DFT results

According to r²SCAN+rVV10, AuLa4AsSe2 (space group No. 10) has a shear modulus of 28.4 GPa, an E of 74.9 GPa, a ν of 0.32, a calculated density of 7.06 g cm⁻³, a bulk modulus (K) of 69.6 GPa and a universal anisotropy index A^U of 1.0.